Q: What does vdW-DF-C09 give for Ba3Lu2Se6 (I4/mmm)?
A: The volume of the conventional unit cell (Z = 2) is 705.8 Å³ and the volume per atom is 32.08 Å³.

Task: estimate the SOGGA11 result for In₃AlN₃As (Pm, No. 6).
Answer: unit cell volume 142.1 Å³, number of formula units Z 1 and volume per atom 17.76 Å³

Task: estimate the MACE-MPA-0 (machine-learned potential) result for Nb₂MoRu₉ (P4/mmm, No. 123).
Answer: unit cell volume 178.6 Å³ and number of formula units Z 1

Q: What does DFT-r2SCAN give for In2TiTa2S6 (C2/m)?
A: The conventional cell volume (22 atoms) is 493.0 Å³ and the volume per atom is 22.41 Å³.

Q: What does DFT-PBEsol give for MgCN₂ (R3̄m, No. 166)?
A: The unit-cell volume (hexagonal axes, 12 atoms) is 129.9 Å³.

Q: What does SevenNet-l3i5 (machine-learned potential) give for ZnTe (F-43m)?
A: The unit cell volume is 236.7 Å³ and the number of atoms in the cell is 8.

Task: estimate the DFT-PBEsol result for LaScOSe₂ (P4/nmm, No. 129).
Answer: unit cell volume (10 atoms) 215.7 Å³

Task: estimate the PET-OMat-S (machine-learned potential) result for B₅PAs₃Sb (R3m, No. 160).
Answer: unit-cell volume (hexagonal axes) 432.1 Å³ and number of formula units Z 3